Calculated properties

We ran r2SCAN with hybrid band edges on a film of amorphous Sc0.6La0.4O1.5 on monolayer molybdenum disulfide (remark: a learned potential made the glass; this method failed its lab check) and found that its ΔE_c (Sc0.6La0.4O1.5 relative to MoS2) is 3.569 eV and its ΔE_v (MoS2 relative to Sc0.6La0.4O1.5) is -0.037 eV.

In experiments on Ca on Si, the Schottky barrier for electrons is 0.4 eV (n-type Si, polycrystalline metal, I-V). We ran r2SCAN with HSE06 band edges on Ca on Si(110) (remark: this method failed a lab check: a barrier's change between two nitrides or other such compounds on Si or Ge) and found that its electron Schottky barrier is 0.570 eV and its hole Schottky barrier is 0.549 eV.

When Cu on Ga2O3 (β) is measured, the Schottky barrier for electrons is 1.32 eV (film, 1.6e+18 carriers per cm³, n-type, sputtered contact on PLD epilayer, ideality factor 1.03, I-V). When Cu on α-Ga2O3(0001) is calculated with r2SCAN with HSE06 band edges (remark: this method failed its lab check), the electron Schottky barrier is 1.65 eV and the hole Schottky barrier is 2.98 eV.

We ran r2SCAN with HSE06 band edges on NiAs on ZnO(0001) (remark: this method failed its lab check) and found that its electron Schottky barrier is -1.10 eV and its hole Schottky barrier is 3.60 eV.

We ran r2SCAN+rVV10 with HSE06 band edges on the P63/mmc magnesium (10-11)/R32 Ga7Te10 (01-12) contact (remark: this method failed a lab check: a barrier's change between two metals on one substrate) and found that its electron Schottky barrier is 0.725 eV and its hole Schottky barrier is 0.762 eV.

We ran r2SCAN with hybrid band edges on a film of amorphous La0.7Al0.3O1.5 on 4H-SiC (remark: a learned potential made the glass; this method failed a lab check: barrier for electrons) and found that its ΔE_c (La0.7Al0.3O1.5 relative to 4H-SiC) is 0.411 eV.

We ran r2SCAN+rVV10 with HSE06 band edges on the Pm-3m PrMg (100)/R-3 La4Ti3O12 (10-14) contact, fit 2 (remark: this method failed a lab check: a barrier's change between two metals on one substrate; 4f levels left out) and found that its electron Schottky barrier is 0.619 eV and its hole Schottky barrier is 3.88 eV.

We ran r2SCAN with HSE06 band edges on the Y3Au2/beryllium telluride (001) interface (remark: this method failed its lab check) and found that its electron Schottky barrier is 0.98 eV and its hole Schottky barrier is 1.43 eV.

When the P4/mmm CoPt (001)/F-43m cadmium sulfide (100) contact is calculated with r2SCAN+rVV10 with HSE06 band edges (remark: this method failed a lab check: a barrier's change between two metals on one substrate), the electron Schottky barrier is 0.807 eV and the hole Schottky barrier is 1.30 eV.

When the P63/mmc zinc (0001)/P-3m1 zirconium diselenide (0001) contact is calculated with r2SCAN+rVV10 with HSE06 band edges (remark: this method failed a lab check: a barrier's change between two metals on one substrate), the electron Schottky barrier is 0.15 eV and the hole Schottky barrier is 0.70 eV.

When NbGe2 on GaN(10-10) is calculated with r2SCAN with HSE06 band edges (remark: this method failed its lab check), the electron Schottky barrier is 0.70 eV and the hole Schottky barrier is 2.45 eV.

We ran r2SCAN+rVV10 with HSE06 band edges on Pm-3n Mo3Ga(110) on P3121 Te(10-10) (remark: this method failed a lab check: a barrier's change between two metals on one substrate) and found that its electron Schottky barrier is 0.46 eV and its hole Schottky barrier is -0.05 eV.

We ran r2SCAN with HSE06 band edges on the Nb3Au2/cadmium sulfide (10-10) interface (remark: this method failed its lab check) and found that its electron Schottky barrier is 0.10 eV and its hole Schottky barrier is 2.06 eV.

When the niobium dihydride/zinc oxide (10-10) interface is calculated with r2SCAN with HSE06 band edges (remark: this method failed its lab check), the electron Schottky barrier is -0.03 eV and the hole Schottky barrier is 2.53 eV.

When the P6/mmm yttrium disilicide (11-20)/Pnma molybdenum trioxide (100) contact is calculated with r2SCAN+rVV10 with HSE06 band edges (remark: this method failed a lab check: a barrier's change between two metals on one substrate), the electron Schottky barrier is 0.08 eV and the hole Schottky barrier is 3.12 eV.

We ran r2SCAN+rVV10 with HSE06 band edges on the Fm-3m platinum (100)/P63cm yttrium indium oxide (10-10) contact (remark: this method failed a lab check: a barrier's change between two metals on one substrate) and found that its electron Schottky barrier is 1.12 eV and its hole Schottky barrier is 2.45 eV.

We ran r2SCAN+rVV10 with HSE06 band edges on C2/m NbTe2(20-1) on F-43m CdTe(110) (remark: this method failed a lab check: a barrier's change between two metals on one substrate) and found that its electron Schottky barrier is 0.641 eV and its hole Schottky barrier is 0.650 eV.

We ran r2SCAN with HSE06 band edges on the Ru2Si/silicon (110) interface, with interfacial In (remark: this method failed a lab check: a barrier's change on adding atoms) and found that its electron Schottky barrier is 0.586 eV and its hole Schottky barrier is 0.533 eV.

When the YPt3/InGaP2 (001) interface is calculated with r2SCAN with HSE06 band edges (remark: this method failed its lab check), the electron Schottky barrier is 0.83 eV and the hole Schottky barrier is 0.90 eV.

When the zinc/zinc oxide (0001) interface is calculated with r2SCAN with HSE06 band edges (remark: this method failed its lab check), the electron Schottky barrier is -0.02 eV and the hole Schottky barrier is 2.52 eV.

We ran r2SCAN+rVV10 with HSE06 band edges on P6/mmm YSi2(10-10) on Pnma SrHfO3(010) (remark: this method failed a lab check: a barrier's change between two metals on one substrate) and found that its electron Schottky barrier is 2.20 eV and its hole Schottky barrier is 3.54 eV.

We ran r2SCAN+rVV10 with HSE06 band edges on the Cmcm zirconium monosilicide (010)/Fdd2 silver(III) oxide (010) contact (remark: this method failed a lab check: a barrier's change between two metals on one substrate) and found that its electron Schottky barrier is 0.18 eV and its hole Schottky barrier is 1.52 eV.

We ran r2SCAN with HSE06 band edges on the IrSn2/diamond (001) interface (remark: this method failed its lab check) and found that its electron Schottky barrier is 4.45 eV and its hole Schottky barrier is 0.85 eV.

When Zr2Si on Si(111), with segregated Al is calculated with r2SCAN with HSE06 band edges (remark: this method failed its lab check), the electron Schottky barrier is 0.45 eV and the hole Schottky barrier is 0.67 eV.